Computed values

Crystal & Symmetry & Theory & Result \\
\hline
Cu2In2O5 & Pna21 & r2SCAN & conventional cell volume 428.8 Å³; number of atoms in the cell 36; volume per atom 11.91 Å³ \\
ScMn₆GaPb₅ & Pmm2, #25 & r2SCAN & cell volume (Z = 1) 286.0 Å³; volume per atom 22.00 Å³ \\
Zn₂GaO₂N & Cmc2₁, #36 & HSE06 & volume of the conventional unit cell 281.8 Å³; number of atoms in the cell 24 \\
FrBeF₃ & Pnma, #62 & r2SCAN & volume of the unit cell 385.6 Å³; number of atoms in the cell 20 \\
CuAg₂Al₃O₆ & C2/m, #12 & PBEsol & unit-cell volume 254.4 Å³; number of formula units Z 2; volume per atom 10.60 Å³ \\
Ga₃Al₂Bi₅ & I4̄m2, #119 & r²SCAN+SOC & cell volume V 649.0 Å³; number of formula units Z 2 \\
MgZn2Sc2O6 & R3m & r2SCAN & unit cell volume (hexagonal axes, Z = 3) 400.7 Å³ \\
TaP2 & P6/mmm & HSEsol & volume of the unit cell (Z = 1) 42.31 Å³ \\